DFT results

RPBE predicts that Co3 Ga1 Sc2(0001) (space group R-3m, rhombohedral) (remark: on (0001), next to Co and Sc) has a DFT-RPBE N2 dissociation barrier relative to the adsorbed molecule of 0.53 eV and a RPBE dissociative adsorption energy of N2 (adjacent fragments) of -1.94 eV.